Simulation summary

When rhombohedral Li<sub>2</sub>MgCoN<sub>2</sub> in R3m is calculated with r2SCAN meta-GGA (remark: not the ground state; doubtful), the unit cell volume (hexagonal axes) is 174.7 Å³ and the number of atoms in the cell is 18.
When Ga4Al2P3Sb3 in P-4m2 is calculated with DFT-LDA, the unit cell volume is 283.8 Å³, the number of formula units Z is 1 and the volume per atom is 23.65 Å³.
We ran DFT-LDA on scheelite-type CaMoO4 in I41/a and found that its unit cell volume is 296.2 Å³ and its number of formula units Z is 4.
We ran r2SCAN meta-GGA on Hg9O in R-3m and found that its unit cell volume (hexagonal axes) is 726.3 Å³ and its number of atoms in the cell is 30.
When monoclinic La<sub>2</sub>Hf<sub>2</sub>O<sub>7</sub> in C2/m is calculated with DFT (PBEsol), the unit cell volume is 390.7 Å³ and the number of atoms in the cell is 22.
When orthorhombic WCoPt<sub>2</sub> in Cmcm is calculated with EAM (force field), the unit cell volume is 234.3 Å³ and the number of atoms in the cell is 16.
We ran DFT (PBEsol) on tetragonal Sc<sub>4</sub>HfTiIn<sub>6</sub> in I4/mmm and found that its unit cell volume is 500.1 Å³ and its number of atoms in the cell is 24.
We ran HSE12s on hexagonal HfRhPt in P6<sub>3</sub>/mmc and found that its unit cell volume is 96.94 Å³, its number of formula units Z is 2 and its volume per atom is 16.16 Å³.
We ran r2SCAN meta-GGA on hexagonal BaAgSb in P-6m2 and found that its unit cell volume (Z = 3) is 287.0 Å³ and its volume per atom is 31.89 Å³.
When tetragonal ThCrSiN in P4/nmm is calculated with r2SCAN meta-GGA, the unit cell volume is 148.3 Å³ and the number of atoms in the cell is 8.
When monoclinic Mg<sub>2</sub>SnTa<sub>2</sub>O<sub>9</sub> in C2/c is calculated with HSE06 hybrid DFT, the unit cell volume (Z = 4) is 643.4 Å³ and the volume per atom is 11.49 Å³.
When cubic BaMoS<sub>3</sub> in Pm-3m is calculated with rMS-RPBEl, the unit cell volume is 111.6 Å³ and the number of atoms in the cell is 5.